Calculated properties

Q: What does r²SCAN+rVV10 give for Ba$_{2}$ZnCoO$_{2}$Te$_{2}$ (space group P3m1, no. 156)?
A: The main component V$_{zz}$ of the EFG tensor at Zn is -7.57 ×10²¹ V/m², the asymmetry parameter of the electric field gradient at Zn is 0.00, the Zn NQCC (absolute value) is 22.3 MHz, the highest NQR transition frequency for Zn is 6.70 MHz, the main component V$_{zz}$ of the EFG tensor at Co is 3.75 ×10²¹ V/m² and the asymmetry parameter of the electric field gradient at Co is 0.23.